r²SCAN+rVV10 gives β-dipotassium ditelluride a G of 7 GPa and a Young's modulus of elasticity of 19 GPa.